r2SCAN+rVV10 run on CsTaO3 (caesium tantalate) [Pm-3m] finished: volume of the conventional unit cell (Z = 1) = 68.85 Å³, volume per atom = 13.77 Å³
r2SCAN meta-GGA run on Ti4ZnC2Sb [P-6m2] finished: unit cell volume = 114.4 Å³, number of formula units Z = 1
r2SCAN+rVV10 run on Pb2Bi2Te4S [P-3m1] finished: cell volume V (Z = 1) = 295.2 Å³
DFT (PBE) run on Sb5As3 [Cm] finished: unit cell volume (16 atoms) = 459.8 Å³
SOGGA11 run on Ba2UCuO6 [Fm-3m] finished: conventional cell volume = 605.1 Å³, number of atoms in the cell = 40
r2SCAN+rVV10 run on AgCuZnAlSe4 [I-4] finished: unit cell volume = 362.4 Å³, number of formula units Z = 2
r2SCAN meta-GGA run on PbCdTe2 [P4/mmm] finished: volume of the conventional unit cell (Z = 2) = 235.2 Å³
optPBE-vdW run on ordered Cu2SnSe1.5S0.5Te [P1] finished: volume of the unit cell = 307.8 Å³, number of atoms in the cell = 12, volume per atom = 25.65 Å³
rev-vdW-DF2 run on GeBi2Sb2S7 [P3m1] finished: conventional cell volume (12 atoms) = 291.5 Å³, volume per atom = 24.29 Å³
BEEF-vdW run on AlP (aluminium phosphide) [P42/mnm] finished: unit-cell volume = 174.4 Å³, number of formula units Z = 4
DFT (PBEsol) run on ordered Ga0.8Al0.2Sb [Imm2] finished: unit-cell volume = 574.2 Å³, number of atoms in the cell = 20
r2SCAN meta-GGA run on Pb5Si3 [Amm2] finished: volume of the unit cell (16 atoms) = 517.6 Å³
r2SCAN meta-GGA run on Bi6IrO12 [R3] finished: volume of the unit cell (hexagonal axes) = 961.0 Å³, number of atoms in the cell = 57
PET-OMAD-S (machine-learned potential) run on ordered In0.5Ga0.5As0.5Sb0.5 [Pmm2] finished: unit-cell volume = 113.5 Å³, number of atoms in the cell = 4, volume per atom = 28.37 Å³
HSE06 hybrid DFT run on La2FeAlO6 [I4/m] (remark: not the ground state) finished: unit cell volume = 228.8 Å³, number of atoms in the cell = 20
r2SCAN+rVV10 run on KSb5S8 [Pc] finished: volume of the unit cell = 1446 Å³, number of formula units Z = 4